DFT results

| Formula | Space group | System | Functional | Result |
|---|---|---|---|---|
| cubic CoNi3Se4 | P-43m | -1.5% biaxial strain in the (110) plane | BLYP | theoretical band-gap energy 0.00 eV |
| Ba2ThPoO6 | R-3 | - | r²SCAN | n(Po 6p) per atom summed over filled states 1.7; Po 6p-band center vs. VBM (occupied states) -4.98 eV; n(O 2p) per atom summed over filled states 5.0; O 2p-band center vs. VBM (occupied states) -2.70 eV |
| tetragonal Ru2Ni3Ag | P4/mmm | - | r²SCAN | DOS near E_F (about ±0.2 eV) 1.233 states/eV per atom |
| orthorhombic Cr3Cu | Cmmm | - | PBEsol | DOS near E_F (about ±0.2 eV) 0.819 states/eV per atom; avg. Fermi velocity v_F 3.716 10⁵ m/s |
| IrBr3 | C2/m | - | r2SCAN+rVV10 | d_NN(Ir–Br) 2.49 angstrom |
| trigonal W2Mo2S7Se | P3m1 | -0.75% biaxial strain in the (0001) plane | PET-OMAD-S+D3(BJ) (machine-learned potential) | lowest zone-center optical phonon frequency (negative if imaginary) 23.60 cm^-1 |
| BaSr3Co2Pd2N2 | Fmmm | -0.5% biaxial strain in the (010) plane | PBEsol | lowest zone-center optical phonon frequency (negative if imaginary) -33.94 cm^-1 |
| Ca2PbI6 | C2/m | - | HSE06+BSE | E_b^exc of the direct-exciton ground state 0.463 eV; first bright exciton energy E_X 3.380 eV; RI at 589 nm (incl. excitons) 2.441 |